Crystal & Space group & Method & Result \\
\hline
Co$_4$HfSi$_2$ & #136 & DFT-r2SCAN & site moments (Co) 1.47 μB \\
AlFeV$_6$ & #38 & DFT-r2SCAN & site moments (Fe) 1.94 μB \\